Simulation summary

SrMoO₃ (strontium molybdenum trioxide) in C2/m / r²SCAN+U / number of 4d electrons per molybdenum atom in filled states 3.8 / VBM-referenced center of mass of the occupied Mo 4d partial DOS -4.26 eV / number of 2p electrons per oxygen atom in filled states 5.1 / VBM-referenced center of mass of the occupied O 2p partial DOS -4.24 eV
RhAuAl2 in Amm2 / r2SCAN meta-GGA / principal component of the electric field gradient at the rhodium site -4.42 ×10²¹ V/m² / EFG asymmetry (Rh) 0.63
RbGaCr₂O₈ in C2/m, silicon substitutional on gallium (Si_{Ga}), chemical potentials set by the host's decomposition products / r²SCAN with HSE06 band edges (remark: further charges may be stable) / defect formation energy at mid-gap 0.77 eV
La2Pd2Ga in C2/m / r2SCAN meta-GGA / lanthanum 5d density of states at the Fermi energy per eV per lanthanum atom 1.06 / lanthanum 4f density of states at the Fermi energy per eV per lanthanum atom 0.11 / palladium 4d density of states at the Fermi energy per eV per palladium atom 0.16 / gallium 4s density of states at the Fermi energy per eV per gallium atom 0.048 / gallium 4p density of states at the Fermi energy per eV per gallium atom 0.68
Li₃Fe₂RhO₆ in C2/m / r²SCAN+U / m*_h,a 3.6 m_e / hole effective mass along [010] 3.6 m_e / hole effective mass m_h* normal to the (001) plane 8.1 m_e
IrAl₃ in P6₃/mmc, at 300 kelvin / r2SCAN meta-GGA / Λ_median of heat-carrying phonons 13 nm / median group velocity of heat-carrying phonons 2.7 km s⁻¹ / median phonon lifetime (heat-carrying modes) 5.1 ps
NaNbO3 in Pnma / r2SCAN meta-GGA / energy spacing of the two uppermost valence bands 0.00 eV
Ba2InO3Br in P4/nmm, -2% biaxial strain in the (001) plane / SOGGA11-X / calculated minimum direct band gap 5.944 eV